Calculated properties

crystal, space group, functional, remark, undoped Seebeck coefficient (300 K) [μV/K], undoped Seebeck coefficient (600 K) [μV/K], undoped Seebeck coefficient (900 K) [μV/K]
HgZnSe2, Pmn2_1, r2SCAN with spin–orbit coupling, "The undoped crystal's own electrons and holes change the coefficient by 10 μV/K or more up to 10¹⁸ per cm³ at 600 K and up to 10¹⁹ at 900 K, and the second set's often at heavier doping and lower temperature too. Those values, of which some even have their sign reversed, hang on the gap, and on giving electrons and holes the same relaxation time. r2SCAN usually makes a gap too narrow. HSE06 gives these bands a gap of 0.81 eV", -374, -214, -160